First-principles data

BaAg2SiS4 in I222, (010) surface
functional: r2SCAN+rVV10
surface energy σ: 0.5 J/m2